DFT results

rhombohedral AgF<sub>6</sub>Pt (R-3) | DFT (r2SCAN) | volume of the conventional unit cell (hexagonal axes, 24 atoms) 326.3 Å³
monoclinic Mo<sub>2</sub>O<sub>5</sub>Zn (Cm) | DFT (r2SCAN) | cell volume 1444 Å³ | number of formula units Z 16
trigonal C<sub>2</sub>PbSn (P3m1) | rev-vdW-DF2 | volume of the unit cell 291.1 Å³ | number of atoms in the cell 16
cubic AuCdSn (F-43m) | AM05 | cell volume 274.6 Å³ | number of formula units Z 4
Sr2AgZn (Amm2) | DFT-PBEsol | unit cell volume (Z = 2) 242.0 Å³
rhombohedral Ru<sub>3</sub>W<sub>4</sub> (R3m) | DFT (r2SCAN) | unit cell volume (hexagonal axes) 319.0 Å³ | number of formula units Z 3
tetragonal FeO<sub>6</sub>OsSr<sub>2</sub> (P4/mmm) | r2SCAN+U | unit cell volume 122.5 Å³ | number of formula units Z 1
rhombohedral CdPb<sub>3</sub>STe<sub>3</sub> (R3m) | DFT (r2SCAN) | cell volume (hexagonal axes, 24 atoms) 741.8 Å³
trigonal O (P3<sub>2</sub>21) | r2SCAN+D3(BJ) | unit cell volume 104.2 Å³ | number of atoms in the cell 9
rhombohedral AcSe<sub>2</sub>Tl (R-3m) | DFT (r2SCAN) | unit cell volume (hexagonal axes) 415.2 Å³ | number of atoms in the cell 12
hexagonal antiperovskite Cs3AuO (P63/mmc) | DFT-PBE | unit cell volume (10 atoms) 408.8 Å³
orthorhombic Al<sub>2</sub>As<sub>3</sub>Ga<sub>2</sub>Sb (Fmm2) | hybrid DFT (HSE06) | conventional cell volume 780.7 Å³ | number of formula units Z 4 | volume per atom 24.40 Å³
ScZr6Co2 (Immm) | DFT (r2SCAN) | cell volume 732.2 Å³ | number of formula units Z 4 | volume per atom 20.34 Å³
rhombohedral B<sub>6</sub>O<sub>12</sub>Te (R-3) | DFT (r2SCAN) | unit-cell volume (hexagonal axes, Z = 3) 687.4 Å³
TaNi2 (I4/mmm) | DFT-PBE | cell volume V (6 atoms) 79.58 Å³
monoclinic H<sub>3</sub>NaO<sub>6</sub>Se<sub>2</sub> (P2<sub>1</sub>/c) | DFT (LDA) | unit-cell volume 254.4 Å³ | number of formula units Z 2
monoclinic Al<sub>3</sub>As<sub>4</sub>GaInP (Cm) | DFT-PBEsol | cell volume 464.9 Å³ | number of atoms in the cell 20
orthorhombic AuCoFeGe<sub>2</sub> (Pmma) | DFT-PBE | volume of the unit cell (Z = 2) 149.2 Å³ | volume per atom 14.92 Å³
double perovskite Ca<sub>3</sub>O<sub>6</sub>W | SevenNet-l3i5 (machine-learned potential) | conventional cell volume 267.2 Å³ | number of atoms in the cell 20 | volume per atom 13.36 Å³
orthorhombic Ge<sub>2</sub>Sc (Cmcm) | DFT (LDA) | unit cell volume (Z = 4) 207.0 Å³
triclinic CsCuS<sub>6</sub> (P-1) | revPBE (remark: it relaxed far from the starting structure) | unit cell volume 1171 Å³ | number of formula units Z 4
rhombohedral Ag<sub>3</sub>Mg<sub>4</sub>Zn (R-3m) | DFT (r2SCAN) | unit cell volume (hexagonal axes) 428.6 Å³ | number of formula units Z 3
MgZnO2 (Pm) | PET-MAD-S 1.6 (machine-learned potential) | volume of the conventional unit cell (16 atoms) 188.8 Å³
Ti2CuSi2 (C2/m) | DFT (r2SCAN) | unit cell volume 283.0 Å³ | number of atoms in the cell 20